Calculated properties

According to r2SCAN+rVV10, an YOI/MoTe2 van der Waals heterostructure has an interlayer binding energy per unit area of 13.1 meV/Å^2, an interlayer distance d of 3.90 angstrom and an interfacial dipole step ΔV of -0.107 eV.
According to DFT-r2SCAN, AgCuAl2Se4 [I-42m] has an average volume per atom of 23.0 Å^3/atom.
According to r2SCAN+rVV10 with HSE06 band edges, a zinc vacancy defect (VZn) in monoclinic ZnInGeAs3 [Cm] (growth conditions giving the lowest defect formation energy) (remark: further charges may be stable) has a formation energy with the Fermi level at midgap of 1.68 eV.
According to DFT-r2SCAN, monoclinic Ba3Sr3Pb2SbGe3 [C2] has a cell length a of 10.31 angstrom, a b of 12.26 angstrom, a cell length c of 6.771 angstrom, a D_calc of 5.671 g cm⁻³, a nearest-neighbor distance averaged over all atoms of 3.172 angstrom and a β (conventional cell) of 102.1 deg.
According to DFT-HSE06, Hg2MgTe3 [I4/mmm] has an E_form of -0.35 eV/atom.
According to DD-RSH-CAM, a fluorine vacancy defect (VF) in hexagonal BABF (BaAl(BO3)F2) [P-62c] (remark: further charges may be stable) has a charge-state transition level (+1/0) referenced to the VBM of 7.96 eV, a charge-state transition level (+1/0) under the CBM of 2.99 eV, a charge-state transition level (0/−1) referenced to the VBM of 8.32 eV and a charge-state transition level (0/−1) under the CBM of 2.63 eV.
According to DFT-r2SCAN, γ-CuTi-type TiAg has an rms displacement of Ti along c at 298 K of 0.074 angstrom, a u_rms of Ti perpendicular to c at 298 K of 0.071 angstrom, an rms displacement of Ag along c at 298 K of 0.090 angstrom and a u_rms of Ag perpendicular to c at 298 K of 0.087 angstrom.
At the r2SCAN+D3(BJ)-ATM level, a two-dimensional structure of monoclinic CuSe2Cl [P21/c] (number of layers: 1) shows a surface ionisation energy of 5.67 eV.
At the GFN1-xTB (tight binding) level, B3 beryllium selenide (biaxially strained by +2.4% in the (111) plane) shows a minimum optical phonon frequency ω_min at the Γ point (imaginary modes negative) of 515.7 cm-1.
At the r2SCAN with HSE06 band edges level, oxygen on the phosphorus site (OP) in tetragonal ordered BeSn0.5Ge0.5P2 [I-4] shows a zero-phonon transition energy for electron capture by the q = 0 defect of 0.92 eV, a Franck–Condon shift for electron capture at charge 0 of 0.55 eV, an avg. phonon energy (e⁻ capture at q = 0) of 27 meV, a lower-bound estimate of the Huang–Rhys parameter S for electron trapping in charge state 0 of 20.2 and a classical barrier for nonradiative electron capture in the 0 charge state of 0.06 eV.
At the DFT-HSE06 level, tetragonal magnesium germanium phosphide (MgGeP2) [I-42d] shows a theoretical bandgap energy of 2.13 eV. Measurements on MgGeP2 (sphalerite, F-43m) find a band gap of 2.0 eV.
At the DFT-r2SCAN level, rhombohedral Mn3Cr3Se8 [R-3m] shows a plasma energy ħω_p of 1.34 eV, a Fermi velocity vF (rms) of 2.80 ×10⁵ m/s, a bulk resistivity × electron mean free path of 88.1 ×10⁻¹⁶ Ω m², a minimum unscreened plasma frequency of 0.93 eV, a Drude plasma energy (maximum over directions) of 1.50 eV and a product of bulk resistivity and mean free path (ρ0λ) along the optimal axis of 70.7 ×10⁻¹⁶ Ω m².
According to DFT-HSE06, monoclinic Rb3Ac2ScS6 [C2/m] has a theoretical bandgap energy of 3.40 eV.
According to DFT-r2SCAN, orthorhombic Cr5MnRh6 [Cmmm] has a net magnetic moment μ of 0.00 μ_B/atom.
According to r2SCAN+rVV10, monoclinic C12H14N2O8S2 [P21/c] has an E_above_hull of 301 meV per atom, a cohesive energy per atom of 4.69 eV/atom and a D_calc of 1.75 g cm⁻³.
According to DFT-r2SCAN, monoclinic Ca2In3Si2 [C2/m] has an average volume per atom of 23.7 Å^3/atom.
According to HSE06+BSE, Si6H12N3OP [R3m] has an EB of the lowest-lying direct exciton of 1.567 eV.
According to r2SCAN+U, VWO4 [C2/m] has a bulk modulus of 162 GPa.
At the vdW-DF level, a neutral palladium vacancy defect (VPd) (next to 4 Al and 8 Pd) in tetragonal Pd5Au2Al [I4/mmm] (32-atom host supercell) shows a near-Fermi-level density of states (DOS, window half-width ≈ 0.4 eV) of 0.594 states/eV per atom.
According to r2SCAN shifted to the HSE06 gap, La2O(CN2)2 [C2/c] has a static refractive index n(0) of 2.08, an electronic part of the relative permittivity (εel) of 4.33, an index of refraction at 589 nm of 2.13, a static electronic birefringence of 0.344, a birefringence at a wavelength of 589 nm of 0.378 and an Abbe number (νd) of 29.
According to SevenNet-l3i5 (machine-learned potential), K6O2Se [P-31m] has an elastic stiffness coefficient c44 of 10.01 GPa, a polycrystalline Poisson's ratio ν (Hill average) of 0.315, a longitudinal sound velocity vl (polycrystalline) of 4.332 km/s, a polycrystalline transverse sound velocity of 2.253 km/s and a θD from the mean sound velocity of 237.2 K.
At the r2SCAN+rVV10 level, tetragonal thulium oxyiodide (TmOI) [P4/nmm] (300 K) shows a lattice contribution to the thermal conductivity parallel to a of 8.6 W/mK, a κph ∥ b of 8.6 W/mK and a lattice thermal conductivity along [001] of 0.65 W/mK.
At the r2SCAN+U shifted to the HSE06 gap level, monoclinic MnAuF6 [C2/c] shows a static refractive index n(0) of 1.96, an electronic part of the relative permittivity (εel) of 3.84, an index of refraction at 589 nm of 2.19, a static electronic birefringence of 0.437, a birefringence at a wavelength of 589 nm of 0.824 and a direct absorption edge (α = 1 μm⁻¹) of 2.69 eV.
At the DFT-PBEsol level, tetragonal K3Mg2F7 [I4/mmm] shows a me* of 0.56 m₀.
According to r2SCAN with the coupling to phonons, tetragonal Rh4Pd2In2C [P4/mmm] has an electronic specific heat coefficient γ calculated with r2SCAN of 22.76 mJ/(mol K²).
According to DFT-r2SCAN, a gallium–magnesium defect pair (GaAl–MgAl) in α-aluminium oxide [R-3c] has a lowest energy found relative to the nearest-neighbour configuration for defects 3.85 Å apart in charge state -1 of -0.02 eV.
According to r2SCAN+rVV10, amorphous Hf-Si-Y-La-O (cation ratio Hf:Si:Y:La = 51:24:19:6) (remark: a learned potential made the glass; this method failed its lab check; its conductivities tend to be low) has a thermal conductivity at 600 K from Allen-Feldman theory of 0.852 W/mK.
According to DFT-r2SCAN, hexagonal Zr2VFe3 [P63/mmc] has a magnetization of 0.48 T and a spin polarization at EF of 25 %.
At the DFT-r2SCAN level, Y5AuIn4 [P4/mmm] shows a density of states at the Fermi level of 0.60 per eV per atom.
At the r2SCAN+rVV10 level, trigonal SnSb2Te3 [P-3m1] shows an occupied Sb 5p band centre relative to EF of -3.35 eV, a Te 5s electron count per atom (filled states) of 1.8, an occupied Te 5s band centre relative to EF of -11.13 eV, a Te 5p electron count per atom (filled states) of 4.2 and an occupied Te 5p band centre relative to EF of -2.64 eV.
At the r2SCAN with HSE06 band edges level, molybdenum on the technetium site (MoTc) in scheelite-type potassium pertechnetate (remark: further charges may be stable) shows a luminescence band width at 300 K for capture of an electron by the defect with charge 0 of 0.61 eV.
At the r2SCAN+U level, Ag3MnI2F6 [C2/m] shows an Ag 4d PDOS at EF (states/eV/Ag atom) of 0.44, a Mn 3d PDOS at EF (states/eV/Mn atom) of 0.045, an I 5p PDOS at EF (states/eV/I atom) of 1.25 and a F 2p PDOS at EF (states/eV/F atom) of 0.057.